Computed values

crystal	symmetry	system	method	remark	result	measured
BiFeO(AsO4)	P-1, no. 2	-	r2SCAN+U	-	modulus of rigidity (G) 33.1 GPa; Young's modulus 85.5 GPa; Poisson's ratio 0.29; density ρ 6.43 g/cm^3; bulk modulus 64.9 GPa; universal anisotropy 1.7	-
ScNiSi3	Cmmm	electrons	r2SCAN with spin–orbit coupling	The undoped crystal's own electrons and holes change the coefficient by 10 μV/K or more up to 10²¹ per cm³ at 300 K, up to 10²¹ at 600 K and up to 10²¹ at 900 K, and the second set's often at heavier doping and lower temperature too. Those values, of which some even have their sign reversed, hang on the overlap, and on giving electrons and holes the same relaxation time	absolute Seebeck coefficient S(T = 900 K) at doping level N = 1e+21 cm⁻³ 11 μV K⁻¹	-
Ca3GeS4	Pmn21, no. 31	-	hybrid DFT (HSE06)	-	computed Eg (direct) 1.69 eV; computed E_gap with SO coupling 1.68 eV; density ρ 2.89 g/cm^3; energy above the convex hull of competing phases 34 meV per atom	-
Tb3Cu4Sn4	Immm	-	DFT (r2SCAN)	-	E_form -0.58 eV/atom	-
RuPd8	I4/mmm	-	r2SCAN with spin–orbit coupling	-	MAE/V 0.70 MJ/m³; magneto-crystalline anisotropy energy E_MCA 0.59 meV per magnetic atom; magnetocrystalline anisotropy field μ₀H_A 3.6 T; magnetic hardness parameter κ 1.92; BH_max limit 48 kJ/m³; spin magnetization μ₀M 0.49 T	-
Zr2NiZn3	P63/mmc, no. 194	-	DFT (r2SCAN)	-	zirconium 4d occupation number per atom 3.4; occupied Zr 4d band center relative to the Fermi level -1.66 eV; nickel 3d occupation number per atom 8.9; occupied Ni 3d band center relative to the Fermi level -1.84 eV; zinc 3d occupation number per atom 9.9; occupied Zn 3d band center relative to the Fermi level -7.28 eV	-
Sc2GeTe4	C2/m, no. 12	-	HSEsol	-	average volume per atom 28.7 Å3/atom	-
Rb6O(PO4)Cl	F-43m, no. 216	-	DFT (r2SCAN)	-	EFG Vzz (Rb) 9.69 ×10²¹ V/m²; EFG asymmetry (Rb) 0.79; size of the Rb NMR quadrupolar coupling CQ 31.3 MHz; highest nuclear quadrupole resonance frequency of rubidium 17.2 MHz; EFG Vzz (P) 0.00 ×10²¹ V/m²; EFG Vzz (Cl) 0.00 ×10²¹ V/m²	-
Ta3B4	Immm, no. 71	-	DFT (r2SCAN)	-	density of states N(E) averaged over approximately EF ± 0.2 eV 0.250 states/eV per atom	-
La5AgTe4	Immm, no. 71	-	r2SCAN+rVV10	-	modulus of rigidity (G) 25.4 GPa; Young's modulus 66.5 GPa; Poisson's ratio 0.31; density ρ 6.56 g/cm^3; bulk modulus 57.7 GPa; universal anisotropy 3.3	-
Zr3IrPd2	Cmmm, no. 65	-	DFT (r2SCAN)	-	N(EF) including spin-orbit coupling 0.91 per eV per atom	-
Na2SrP2S6·8H2O	C2/c	-	r2SCAN+rVV10	-	E_form -1.11 eV/atom	-
CsNbS3	P21/m, no. 11	-	hybrid DFT (HSE06)	-	computed band gap 1.46 eV	-
tin tungstate	Ama2, no. 40	-	r2SCANh	-	computed Eg (direct) 2.25 eV; computed E_gap with SO coupling 1.85 eV; density ρ 7.41 g/cm^3; energy above the convex hull of competing phases 67 meV per atom	SnWO4 (β (cubic), P213): band gap 2.7 eV (direct, approximate); SnWO4 (β, P213): band gap 2.7 eV (approximate)
Tb2Co2I	P63/mmc, no. 194	-	DFT (r2SCAN)	-	reflectivity at 450 nm 41 %; reflectivity at 550 nm 44 %; reflectivity at 633 nm 42 %; reflectivity at 650 nm 41 %	-
TlBr (110)/rhombohedral InSe (0001) interface	-	-	r2SCAN+rVV10	-	work per unit area to separate the interface into two free surfaces 0.25 J/m2; shortest interatomic distance across the interface 3.46 Å; interface dipole barrier 0.06 eV	-
HfNbSb	I4/mmm	-	DFT (r2SCAN)	-	average volume per atom 20.9 Å3/atom	-
MgVBr6	R-3	-3% biaxial strain in the (0001) plane	DFT (r2SCAN)	-	strain component in the direction normal to (0001) 1.958 %	-
Ba3Pt2Sn3	Cmcm, no. 63	-	DFT (r2SCAN)	-	ρλ along the worst axis 67.2 ×10⁻¹⁶ Ω m²	-
K3Ti(O2)2F3	Cmcm, no. 63	-	DFT (r2SCAN)	-	dNN(O–O) 1.47 Å; nearest-neighbour Ti–O distance 1.90 Å; nearest-neighbour Ti–F distance 1.94 Å; nearest-neighbour K–F distance 2.54 Å; nearest-neighbour K–O distance 2.64 Å	-
Ti2Co2Au	P4/mbm, no. 127	-	DFT (r2SCAN)	-	L* (CIELAB colour) 79; a* value 0.00; CIE b* -4; chroma C* 4	-
Sr2ZnBiAs	Cmc21	at 600 K	r2SCAN+rVV10	-	κL,a 1.1 W/m·K; lattice thermal conductivity along the b axis 0.53 W/m·K; lattice part of the thermal conductivity along c 0.61 W/m·K	-
zinc telluride	P6422, no. 181	-	hybrid DFT (HSE06)	-	average electron effective mass 0.09 mₑ	ZnTe (phase not stated): electron mass 0.122 m_e (3.5 K, cyclotron resonance)
La5Si2Bi2	Cmce, no. 64	(110)-oriented surface, top layer La, then La and Si	r2SCAN+rVV10	-	WF 2.72 eV	-
NaCaAsO4	Pnma, no. 62	-	Boltzmann equation in r2SCAN	-	off-diagonal fraction κOD/κL at 300 K (BTE, r2SCAN) 10.06 %; r2SCAN Boltzmann-transport lattice thermal conductivity anisotropy (highest/lowest direction) at 300 K 1.33; lattice thermal conductivity along the least conductive direction at 300 K (r2SCAN) 3.12 W/m·K; mean fractional phonon linewidth at T = 300 K from r²SCAN Boltzmann transport calculations 2.65 %; mean κ_lat at T = 300 K obtained by solving the phonon Boltzmann equation with r2SCAN force constants 3.70 W/m·K	-
NiPd3Au7	Cm, no. 8	double counting: fixed, bands: r2scan, kelvin: 600	r2SCAN+DMFT at 600 K with a fixed double counting, paramagnetic	-	DMFT bandgap Eg in the PM phase 0.0 eV; largest long-lived local moment along one axis in paramagnetic DMFT 0.60 Bohr magnetons; largest instantaneous local magnetic moment along one axis from DMFT 1.00 Bohr magnetons	-
Na2PbSnCl6	R3, no. 146	-	DFT (r2SCAN)	-	computed band gap 3.73 eV	-
K2Pt(IO3)6	R-3	-	hybrid DFT (HSE06)	-	computed band gap 4.06 eV	-
Pd3SnTe	Pmc21, no. 26	-	DFT (r2SCAN)	-	EFG Vzz (Sn) 14.5 ×10²¹ V/m²; EFG asymmetry (Sn) 0.32; EFG Vzz (Te) -18.8 ×10²¹ V/m²; EFG asymmetry (Te) 0.67	-
RbBr2Cl	R3m, no. 160	-	r2SCAN+rVV10	-	EFG Vzz (Rb) 2.04 ×10²¹ V/m²; EFG asymmetry (Rb) 0.01; size of the Rb NMR quadrupolar coupling CQ 6.59 MHz; highest nuclear quadrupole resonance frequency of rubidium 3.29 MHz; EFG Vzz (Cl) 23.4 ×10²¹ V/m²; EFG asymmetry (Cl) 0.00	-
WRe2S4Se2	P-6m2, no. 187	-	DFT (LDA)	doubtful	total magnetic moment per atom 0.00 μ_B/atom	-
palladium silicide	P-62m, no. 189	-	DFT (r2SCAN)	-	thermal pressure slope ∂Pth/∂T along a at 300 K 8.3 MPa/K; ∂Pb/∂T at constant strain at 300 K 8.3 MPa/K; c-axis thermal pressure coefficient at 300 K 6.8 MPa/K	-